Calculated properties

formula	space group	theory	lowest optical phonon frequency at Γ [1/cm]
YCrO3	Pnma	r2SCAN+U	112